Computed values

Hf4Pd (space group I4/mmm) was studied in DFT-r2SCAN, where its rigidity modulus equals 49 GPa and its Young's modulus of elasticity equals 128 GPa.
Ti5O (space group Immm) was studied in DFT-r2SCAN, where its rigidity modulus equals 52 GPa and its Young's modulus of elasticity equals 140 GPa.
Within DFT-r2SCAN, YO2 (space group P-1) is found to have a rigidity modulus of 58.2 GPa, a Young's modulus of elasticity of 152 GPa, a Poisson coefficient of 0.31, a calculated density of 4.95 g/cc, a bulk modulus −V(∂P/∂V) of 130 GPa and an elastic anisotropy index Aᵁ of 0.88.
Within DFT-r2SCAN, CuSbF7 (space group Imma) is found to have a rigidity modulus of 10.9 GPa, a Young's modulus of elasticity of 27.3 GPa, a Poisson coefficient of 0.25, a calculated density of 3.75 g/cc, a bulk modulus −V(∂P/∂V) of 9.1 GPa and an elastic anisotropy index Aᵁ of 5.5.